First-principles data

Au₁₂In₅Ga₂ (C2/m); DFT-r2SCAN; cell volume V (Z = 2) 743.3 Å³
B20 PtAl; r2SCAN+D4; unit cell volume 115.1 Å³; number of formula units Z 4; volume per atom 14.39 Å³
fluorite-type BaCl₂; DFT-r2SCAN; cell volume 394.4 Å³; number of atoms in the cell 12
InScGaAl₂N₅ (Cm); DFT-PBEsol; volume of the conventional unit cell (20 atoms) 245.1 Å³; volume per atom 12.26 Å³
PbCdS₂ (Cm); r2SCAN+rVV10; volume of the unit cell 189.5 Å³; number of formula units Z 2
YAuOS (P3m1); DFT-PBEsol; unit cell volume (Z = 1) 88.93 Å³
Ag₂InO₄ (I4₁/a); DFT-r2SCAN; unit cell volume 336.4 Å³; number of formula units Z 4; volume per atom 12.01 Å³
NaBaAgSnS₄ (I4̄); PET-OMat-S (machine-learned potential); volume of the conventional unit cell (Z = 2) 424.6 Å³; volume per atom 26.53 Å³